Simulation summary

r2SCAN gives NaZn2GaO4 (I-42m) a volume of the unit cell of 195.5 Å³, a number of formula units Z of 2 and a volume per atom of 12.22 Å³.
r2SCAN predicts that layered alpha-LiAlO2 has a volume of the unit cell (hexagonal axes) of 95.88 Å³ and a number of formula units Z of 3.
HSE06 gives MgYCo4 (No. 216) (remark: doubtful) a volume of the unit cell of 371.4 Å³ and a number of atoms in the cell of 24.
r2SCAN predicts that Cs2NiO4 (No. 62) has a volume of the unit cell (Z = 4) of 580.7 Å³.
r2SCAN gives In2AlGaS4 (No. 5) (remark: doubtful: this method may have relaxed the cell to another structure than the given one) a volume of the unit cell of 426.7 Å³ and a number of formula units Z of 2.
rev-vdW-DF2 predicts that Pd3P2S8 (P-3m1) has a volume of the unit cell of 295.6 Å³ and a number of formula units Z of 1.
HSE06 predicts that Lu2CuO4 (No. 139) has a volume of the unit cell (Z = 2) of 165.3 Å³.
PET-OMAD-S+D3(BJ) (machine-learned potential) predicts that BTe3O3F15 (No. 176) has a volume of the unit cell of 671.1 Å³ and a number of formula units Z of 2.
MACE-MPA-0 (machine-learned potential) gives LaCeCuO4 (No. 63) a volume of the unit cell (28 atoms) of 391.5 Å³.
r²SCAN+rVV10 predicts that SnHfS4 (R3m) has a volume of the unit cell (hexagonal axes) of 403.5 Å³ and a number of atoms in the cell of 18.
PBE+U gives schafarzikite-type NiSb2O4 a volume of the unit cell (Z = 4) of 437.6 Å³.
HSE06 gives Ti3Fe3Ir3InGa2 (No. 44) a volume of the unit cell (24 atoms) of 328.5 Å³.
PBEsol gives Pt3Ag2 (No. 12) a volume of the unit cell (Z = 2) of 154.7 Å³ and a volume per atom of 15.47 Å³.
r2SCAN gives rock-salt CsBr (Fm-3m) a volume of the unit cell (Z = 4) of 391.9 Å³.
PBE gives LaVO2S (No. 123) a volume of the unit cell (Z = 1) of 74.80 Å³.
r²SCAN+rVV10 predicts that CuGaGeTe4 (No. 82) has a volume of the unit cell of 405.0 Å³ and a number of formula units Z of 2.
r2SCAN predicts that Sc4AlSeS2 (No. 10) has a volume of the unit cell (Z = 1) of 155.8 Å³.
r²SCAN+rVV10 predicts that anti-Th3P4-type Pr4Bi3 has a volume of the unit cell of 918.1 Å³ and a number of atoms in the cell of 28.
r²SCAN+rVV10 gives Sc4O4SeS (No. 59) a volume of the unit cell of 276.2 Å³, a number of formula units Z of 2 and a volume per atom of 13.81 Å³.
r2SCAN gives SrNiAuZn (R3m) a volume of the unit cell (hexagonal axes) of 257.8 Å³ and a number of atoms in the cell of 12.
PBEsol predicts that Zr3Ru (No. 223) has a volume of the unit cell (8 atoms) of 153.4 Å³.
r2SCAN predicts that MgVPO6 (Cm) has a volume of the unit cell of 210.9 Å³, a number of atoms in the cell of 18 and a volume per atom of 11.71 Å³.
HSE06 gives Sc2Al (No. 194) a volume of the unit cell of 127.8 Å³, a number of formula units Z of 2 and a volume per atom of 21.30 Å³.
r2SCAN predicts that Zr33PdAu11C30 (No. 143) has a volume of the unit cell (75 atoms) of 1066 Å³.
SevenNet-0 (machine-learned potential) predicts that InTeS (Cmcm) (remark: doubtful: it relaxed to a cell whose proportions differ from the given one's by over 8%) has a volume of the unit cell (Z = 4) of 340.0 Å³.
SevenNet-l3i5 (machine-learned potential) gives AuNiCd2Pb2 (No. 22) a volume of the unit cell of 544.5 Å³ and a number of atoms in the cell of 24.
r²SCAN+U gives SrFe2(SO3)4 (No. 10) a volume of the unit cell (Z = 1) of 261.6 Å³.
r2SCAN predicts that Sc3Ta2N5O2 (No. 139) has a volume of the unit cell (Z = 2) of 300.5 Å³.
r2SCAN gives TiNiPt3 (C2/m) a volume of the unit cell (20 atoms) of 286.4 Å³.
r2SCAN predicts that Pb2VF6 (No. 225) has a volume of the unit cell (Z = 4) of 502.9 Å³.
r²SCAN+rVV10 gives CrRh5 (No. 189) a volume of the unit cell (Z = 1) of 79.22 Å³ and a volume per atom of 13.20 Å³.
BEEF-vdW gives SrMoS3 (No. 221) a volume of the unit cell (Z = 1) of 109.8 Å³ and a volume per atom of 21.96 Å³.